First-principles data

Formula & Symmetry & System & Theory & Result \\
\hline
InSnSe & P-3m1 & - & r2SCAN+rVV10 & average phonon frequency ⟨ω⟩ 122 cm⁻¹; Debye temperature from the first moment of the phonon density of states 233 K; largest gap in the vibrational density of states (VDOS) 12 cm⁻¹; zero-point energy 22.6 meV atom⁻¹; cv at 298 K 0.231 J g⁻¹ K⁻¹ \\
TiMg6O8 & Fm-3m, no. 225 & -1.5% uniaxial deformation along [001] & rigid-ion Morse (force field) & lowest optical-branch frequency at the BZ center (negative for an imaginary mode) 156.8 cm⁻¹ \\
InScLuMg & F-43m, no. 216 & - & r2SCAN meta-GGA & theoretical Eg 0.00 eV \\
TeSe2 & P1, no. 1 & - & r2SCAN+rVV10 shifted to the HSE06 gap & theoretical absorption onset relative to the band gap 0.29 eV; lowest photon energy with direct absorption coefficient α_dir ≥ 10 μm⁻¹ 2.00 eV; direct optical absorption coefficient α at λ = 589 nm 22 per μm; photovoltaic efficiency limit of a 0.5 μm film from direct optical transitions 21.9 % \\